Calculated properties

monoclinic lanthanum titanium vanadium sulfide La2TiVS6 in P2_1/c by DFT-r2SCAN => mean V spin magnetic moment including the spin polarization it induces 3 μB
EuCuSb in P63/mmc by r²SCAN+U => mean Eu spin magnetic moment including the spin polarization it induces 6.99 μB
FeNiAl12 in Amm2 by DFT-r2SCAN => mean Fe spin magnetic moment including the spin polarization it induces 0.15 μB
Mo2CrSi in P42/mmc by DFT-r2SCAN (remark: The state that began with all its spins parallel has lost its moments, and lies 177 meV per spin above this order in r2SCAN, which is far less than parallel spins do in the model. So its spins don't follow the model, and none of these values can be relied on) => mean Cr spin magnetic moment including the spin polarization it induces 1.74 μB
orthorhombic nickel(II) metavanadate in Amm2 by r²SCAN+U => mean Ni spin magnetic moment including the spin polarization it induces 2 μB
cubic NiBa2TeO6 in Fm-3m by r²SCAN+U => mean Ni spin magnetic moment including the spin polarization it induces 2 μB
orthorhombic rubidium gadolinium nickel oxide RbGdNiO3 in Cmcm by r²SCAN+U => mean Gd spin magnetic moment including the spin polarization it induces 7 μB, mean Ni spin magnetic moment including the spin polarization it induces 2 μB
tetragonal CoCuYBaO5 in P4mm by DFT-r2SCAN => mean Cu spin magnetic moment including the spin polarization it induces 0.64 μB, mean Co spin magnetic moment including the spin polarization it induces 3.57 μB
LiNiBr4 in P21/c by DFT-r2SCAN => mean Ni spin magnetic moment including the spin polarization it induces 1.03 μB
tetragonal Co-Zn-Ga compound Co2ZnGa in I4/mmm by DFT-r2SCAN (remark: With all its spins parallel, the crystal lies 31 meV per spin above this order in r2SCAN, which is far less than in the model. So its spins don't follow the model, and none of these values can be relied on) => mean Co spin magnetic moment including the spin polarization it induces 0.97 μB
CsRbFe2Cl8 in C2/m by r²SCAN+U+rVV10 => mean Fe spin magnetic moment including the spin polarization it induces 5 μB
trigonal magnesium platinum iridium oxide MgPtIrO6 in P-31c by DFT-r2SCAN => mean Ir spin magnetic moment including the spin polarization it induces 2.86 μB
hexagonal europium gold arsenide EuAuAs in P6_3/mmc by r²SCAN+U => mean Eu spin magnetic moment including the spin polarization it induces 6.98 μB
monoclinic Mn2Na3SbO6 in C2/m by r²SCAN+U => mean Mn spin magnetic moment including the spin polarization it induces 5 μB
tetragonal strontium manganese oxide Sr3Mn2O7 in I4/mmm by DFT-r2SCAN => mean Mn spin magnetic moment including the spin polarization it induces 2.93 μB
triclinic MgFeVP4O14 in P1 by r²SCAN+U => mean Fe spin magnetic moment including the spin polarization it induces 5 μB, mean V spin magnetic moment including the spin polarization it induces 2 μB
monoclinic cesium scandium chromium chloride CsScCrCl6 in C2 by r²SCAN+U+rVV10 => mean Cr spin magnetic moment including the spin polarization it induces 4 μB
rhombohedral magnesium iron niobium oxide Mg2FeNbO6 in R3 by r²SCAN+U => mean Fe spin magnetic moment including the spin polarization it induces 5 μB
trigonal manganese chromium oxide Mn2CrO6 in P-31m by DFT-r2SCAN => mean Mn spin magnetic moment including the spin polarization it induces 2.85 μB, mean Cr spin magnetic moment including the spin polarization it induces 1.87 μB
CuCrS2 in R3m by DFT-r2SCAN => mean Cr spin magnetic moment including the spin polarization it induces 3 μB
tetragonal strontium gold fluoride SrAuF4 in I4/mcm by DFT-r2SCAN => mean Au spin magnetic moment including the spin polarization it induces 1 μB
triclinic C10H16CoO10 in P-1 by r²SCAN+U+rVV10 => mean Co spin magnetic moment including the spin polarization it induces 3 μB
CoGa2Br6Cl2 in C2/m by r²SCAN+U+rVV10 => mean Co spin magnetic moment including the spin polarization it induces 3 μB
Rh2O3(II)-type Fe2O3 in Pbcn by DFT-r2SCAN => mean Fe spin magnetic moment including the spin polarization it induces 4.63 μB
MgMnAu2O6 in C2/c by r²SCAN+U => mean Mn spin magnetic moment including the spin polarization it induces 3 μB
monoclinic calcium rhodium zirconium oxide Ca2RhZrO6 in P2_1/c by DFT-r2SCAN => mean Rh spin magnetic moment including the spin polarization it induces 1 μB
monoclinic strontium zinc cobalt oxide Sr3ZnCoO6 in C2/c by r²SCAN+U => mean Co spin magnetic moment including the spin polarization it induces 1 μB
triclinic C12H24MnN6O8 in P-1 by r²SCAN+rVV10 => mean Mn spin magnetic moment including the spin polarization it induces 5 μB
monoclinic copper dibromide in C2/m by r²SCAN+U+rVV10 => mean Cu spin magnetic moment including the spin polarization it induces 1 μB
tetragonal Lu-Ti-Ga compound LuTi2Ga4 in I4/mmm by DFT-r2SCAN => mean Ti spin magnetic moment including the spin polarization it induces 0.84 μB
hexagonal Sc-Zr-Mn-Bi compound Sc3Zr3MnBi2 in P-62m by DFT-r2SCAN => mean Mn spin magnetic moment including the spin polarization it induces 2.03 μB
Ca2VO4 in P21/c by r²SCAN+U => mean V spin magnetic moment including the spin polarization it induces 1 μB